| Compound | Symmetry | Theory | Result |
|---|---|---|---|
| Sc-Co-Pt compound Sc2CoPt9 | P4/mmm | DFT-r2SCAN | largest sphere-integrated spin magnetic moment 2.40 μB |
| lithium cobalt oxide Li11Co2O8 | Pmm2 | r²SCAN+U | largest sphere-integrated spin magnetic moment 2.80 μB |
| Ti2FePt9 | P4/mmm | DFT-r2SCAN | largest sphere-integrated spin magnetic moment 3.64 μB |
| Nb-Co-Zn compound Nb2Co4Zn3 | C2/m | DFT-r2SCAN | largest sphere-integrated spin magnetic moment 1.63 μB |
| ScMo2Mn9 | C2 | DFT-r2SCAN | largest sphere-integrated spin magnetic moment 3.38 μB |
| Mn2Pd5Sn | Pbam | DFT-r2SCAN | largest sphere-integrated spin magnetic moment 4.24 μB; energy of the most stable non-altermagnetic spin configuration with respect to the most stable altermagnetic one -5.9 meV per magnetic atom |
| Zr-Co-Ag compound Zr2CoAg | P4/mmm | DFT-r2SCAN | largest sphere-integrated spin magnetic moment 1.58 μB |
| americium tantalum oxide AmTa3O9 | P2_1/m | DFT-r2SCAN | largest sphere-integrated spin magnetic moment 5.50 μB |